Calculated properties

We ran GGA-PBEsol on LaFeAl2O6 in I-42m (remark: not the ground state) and found that its cell volume V (20 atoms) is 199.6 Å³.
When SnZnAgTi in P4mm is calculated with r²SCAN, the cell volume V is 71.64 Å³ and the number of formula units Z is 1.
We ran r²SCAN on AlTa<sub>2</sub>HfC<sub>2</sub> in P6<sub>3</sub>/mmc and found that its cell volume V is 164.5 Å³ and its number of formula units Z is 2.
When LiFeP in P4/nmm is calculated with BLYP, the cell volume V is 83.91 Å³, the number of formula units Z is 2 and the volume per atom is 13.98 Å³.
We ran GGA-PBEsol on InAu<sub>2</sub>Ca in P6<sub>3</sub>/mmc and found that its cell volume V (Z = 2) is 172.9 Å³.
We ran GGA-PBEsol on PtTaSi in F-43m and found that its cell volume V is 210.1 Å³, its number of atoms in the cell is 12 and its volume per atom is 17.50 Å³.
We ran r²SCAN on Ti<sub>2</sub>WNbC<sub>4</sub> in C2/m and found that its cell volume V is 167.6 Å³ and its number of atoms in the cell is 16.
When Al<sub>2</sub>GaSc<sub>3</sub>N<sub>6</sub> in P3m1 is calculated with r²SCAN, the cell volume V (12 atoms) is 150.4 Å³ and the volume per atom is 12.53 Å³.
When CuTi<sub>5</sub> in Cmmm is calculated with r²SCAN+rVV10, the cell volume V is 192.3 Å³ and the number of formula units Z is 2.
When ZnGeN2 in R3m is calculated with PET-OMat-S+D3(BJ) (machine-learned potential), the cell volume V (hexagonal axes, 12 atoms) is 139.8 Å³.
We ran LDA on Al<sub>3</sub>B<sub>2</sub>P<sub>3</sub>As<sub>2</sub> in R3m and found that its cell volume V (hexagonal axes, 30 atoms) is 521.3 Å³.
When Sb in Pm-3m is calculated with MACE-MPA-0 (machine-learned potential), the cell volume V is 29.97 Å³ and the number of atoms in the cell is 1.
When RhZrHf<sub>2</sub> in P4/mmm is calculated with PET-OMAD-S (machine-learned potential), the cell volume V (4 atoms) is 76.79 Å³.
When InGaAl4N6 in Cm is calculated with GGA-PBE, the cell volume V is 279.3 Å³ and the number of atoms in the cell is 24.
We ran r²SCAN on In<sub>4</sub>Pt<sub>2</sub>U<sub>2</sub>La<sub>3</sub> in Pbam and found that its cell volume V (22 atoms) is 589.8 Å³.
We ran PET-MAD-S 1.6 (machine-learned potential) on Al<sub>4</sub>GaP<sub>5</sub> in Imm2 and found that its cell volume V is 409.4 Å³, its number of formula units Z is 2 and its volume per atom is 20.47 Å³.
We ran r²SCAN+D3(BJ) on ordered BaTe<sub>0.5</sub>Se<sub>0.5</sub>S in Pm and found that its cell volume V (6 atoms) is 192.4 Å³ and its volume per atom is 32.06 Å³.
We ran r²SCAN on Zr<sub>6</sub>HfBa<sub>7</sub>O<sub>21</sub> in R-3 and found that its cell volume V (hexagonal axes, Z = 3) is 1557 Å³.
When Cd<sub>4</sub>S<sub>3</sub>Se in I4/mmm is calculated with r²SCAN-L, the cell volume V is 338.1 Å³ and the number of formula units Z is 2.
When PdPtSb<sub>4</sub> in R-3m is calculated with GGA-PBEsol, the cell volume V (hexagonal axes, Z = 3) is 419.9 Å³.
We ran r²SCAN-L on Al<sub>7</sub>Cu in P4/mmm and found that its cell volume V (8 atoms) is 121.0 Å³.
When TiRhGe in Pnma is calculated with r²SCAN, the cell volume V is 181.0 Å³ and the number of formula units Z is 4.
When Ta3W2Nb in P4/mmm is calculated with SG4, the cell volume V is 101.6 Å³ and the number of formula units Z is 1.
When alpha-V2O5 in Pmmn is calculated with PET-OMAD-S+D3(BJ) (machine-learned potential), the cell volume V (Z = 2) is 170.0 Å³.
We ran GGA-PBEsol on Ti<sub>2</sub>ZrTa<sub>3</sub>N<sub>6</sub> in P4/mmm and found that its cell volume V is 124.0 Å³ and its number of atoms in the cell is 12.
We ran rev-vdW-DF2 on Y<sub>2</sub>Ge<sub>2</sub>O<sub>5</sub> in P-3m1 and found that its cell volume V is 132.7 Å³ and its number of formula units Z is 1.
We ran PET-OMat-S (machine-learned potential) on CuZr<sub>2</sub>Hf in P4/mmm and found that its cell volume V (Z = 1) is 80.10 Å³.
We ran MS2 on Au in Im-3m and found that its cell volume V (2 atoms) is 33.95 Å³ and its volume per atom is 16.97 Å³.
We ran r²SCAN on YGdBaSiTe<sub>2</sub> in P3m1 and found that its cell volume V is 194.3 Å³ and its number of formula units Z is 1.
We ran r²SCAN on CuLi<sub>4</sub>NI<sub>2</sub> in Immm and found that its cell volume V (16 atoms) is 319.7 Å³.
We ran MACE-MPA-0 (machine-learned potential) on GaYN<sub>2</sub> in P3m1 and found that its cell volume V is 61.36 Å³ and its number of atoms in the cell is 4.
When Al<sub>2</sub>S<sub>3</sub> in I4<sub>1</sub>md is calculated with PET-MAD-S 1.6+D3(BJ) (machine-learned potential), the cell volume V is 471.0 Å³, the number of atoms in the cell is 20 and the volume per atom is 23.55 Å³.